DFT results

At the DFT-PBE level, Tm4NiGe3 (Cm) shows a volume of the conventional unit cell of 344.6 Å³, a number of formula units Z of 2 and a volume per atom of 21.54 Å³. According to DFT-r2SCAN, CsGdRu4Si2As2 (P4/mmm) has a volume of the conventional unit cell of 207.6 Å³, a number of formula units Z of 1 and a volume per atom of 20.76 Å³. According to HSE06+D3(BJ), trigonal TiMoS<sub>2</sub>Te<sub>2</sub> (P3m1) has a volume of the conventional unit cell (Z = 1) of 123.0 Å³. According to DFT-r2SCAN, orthorhombic Nb<sub>3</sub>AuH<sub>2</sub> (Ama2) has a volume of the conventional unit cell (24 atoms) of 306.7 Å³. At the DFT (LDA) level, wurtzite indium arsenide shows a volume of the conventional unit cell (Z = 2) of 109.4 Å³. According to DFT-r2SCAN, rhombohedral Y<sub>2</sub>Pt<sub>6</sub>Cu<sub>11</sub> (R-3m) has a volume of the conventional unit cell (hexagonal axes) of 828.2 Å³ and a number of formula units Z of 3. According to PBE+SOC, TaW (Cmmm) has a volume of the conventional unit cell of 68.12 Å³ and a number of atoms in the cell of 4. According to DFT-r2SCAN, orthorhombic CoNi<sub>2</sub>Ge<sub>2</sub> (Pmma) has a volume of the conventional unit cell of 124.7 Å³ and a number of atoms in the cell of 10. At the PET-OMAD-S (machine-learned potential) level, orthorhombic InAl<sub>2</sub>P<sub>2</sub>N (Imm2) shows a volume of the conventional unit cell of 218.5 Å³ and a number of formula units Z of 2. According to DFT-HSE06, tetragonal Nb<sub>3</sub>B<sub>2</sub> (P4/mbm) has a volume of the conventional unit cell (Z = 2) of 125.4 Å³ and a volume per atom of 12.54 Å³. According to DFT-r2SCAN, orthorhombic NiBe<sub>2</sub> (Fddd) has a volume of the conventional unit cell (Z = 8) of 203.8 Å³. According to DFT (LDA), trigonal AgCaScF<sub>6</sub> (P3) has a volume of the conventional unit cell of 98.79 Å³ and a number of formula units Z of 1. At the CHGNet 0.3.0 (machine-learned potential) level, pyrochlore cadmium pyrotantalate shows a volume of the conventional unit cell (88 atoms) of 1165 Å³. At the PET-MAD-S 1.6 (machine-learned potential) level, orthorhombic SrBiCuS<sub>2</sub>Se (Cmcm) shows a volume of the conventional unit cell (Z = 4) of 578.6 Å³. According to r²SCAN+SOC, NbV2Si6 (C222) has a volume of the conventional unit cell of 238.4 Å³, a number of formula units Z of 2 and a volume per atom of 13.25 Å³. At the PBE+D3(BJ) level, monoclinic ordered WSe<sub>1.25</sub>Te<sub>0.75</sub> (Cm) shows a volume of the conventional unit cell of 518.2 Å³ and a number of atoms in the cell of 24.